A Lu atom occupying a Ti site in non-crystalline TiO₂ (averaged over sites, EF = E_VBM, chemical potentials from hcp Lu and ω-phase Ti) was studied in r2SCAN meta-GGA (remark: the same calculation in HSE06 failed its lab check; a learned potential made the glass), where its formation energy of the 0 charge state equals 1.15 eV and its formation energy of the -1 charge state equals 1.47 eV.

Within r2SCAN meta-GGA, a F atom occupying an O site in non-crystalline Nb₂O₅ (arithmetic mean over sites, Fermi level at EV, with respect to molecular F₂ and molecular O₂) (remark: the same calculation in HSE06 failed its lab check; a learned potential made the glass) is found to have a formation energy of the +1 charge state of -3.28 eV, a formation energy of the 0 charge state of -0.17 eV and a formation energy of the -1 charge state of 2.95 eV.

A Lu atom occupying an Y site in non-crystalline Y₂O₃ (site average, EF = 0 at the VBM, chemical potentials from bulk hcp Lu and hcp Y) was studied in r2SCAN meta-GGA (remark: the same calculation in HSE06 failed its lab check; a learned potential made the glass), where its formation energy of the +1 charge state equals -0.07 eV, its formation energy of the 0 charge state equals 0.08 eV and its formation energy of the -1 charge state equals 4.01 eV.

Within r2SCAN meta-GGA, a Sb atom occupying an Al site in non-crystalline Al₂O₃ (site-averaged, EF at the VBM, relative to rhombohedral Sb and fcc Al) (remark: the same calculation in HSE06 failed its lab check; a learned potential made the glass) is found to have a formation energy of the +2 charge state of 3.35 eV, a formation energy of the +1 charge state of 4.92 eV, a formation energy of the 0 charge state of 5.83 eV and a formation energy of the -1 charge state of 9.88 eV.

Within HSE06 hybrid DFT, a Cl atom occupying an O site in non-crystalline Ta₂O₅ (arithmetic mean over sites, Fermi level at EV, with respect to molecular Cl₂ and molecular O₂) (remark: this method failed its lab check; a learned potential made the glass) is found to have a formation energy of the +1 charge state of -0.64 eV and a formation energy of the 0 charge state of 3.90 eV.